According to phonons alone in r²SCAN, at 300 K, RuSi in Pnma (spin-orbit: if heavy) has a resistivity due to electron-phonon scattering at 300 K of 35.54 μΩ-cm and a r2SCAN electron mean free path at 300 K, including any spin-orbit correction of 4.2 nm.
According to the Boltzmann equation for a metal (on r²SCAN's electron-phonon coupling, with PBEsol's spin-orbit correction), AlTi2HfB8 in No. 191 (spin-orbit: if heavy) has a resistivity due to electron-phonon scattering at 300 K of 13.17 μΩ-cm, a r2SCAN electron-phonon resistivity at 300 K in the lowest-resistivity direction, including any SOC correction of 12.50 μΩ-cm, a maximum-to-minimum directional resistivity ratio from r2SCAN with any spin-orbit coupling correction of 1.18, a r2SCAN electron mean free path at 300 K, including any spin-orbit correction of 16.7 nm, a Drude momentum relaxation time of electrons at 300 K in r2SCAN, with any spin-orbit coupling correction included of 25.5 fs and a ρ(300 K) for 8 nm × 8 nm wire (r2SCAN, SOC-corrected where applicable) of 31.5 μΩ-cm.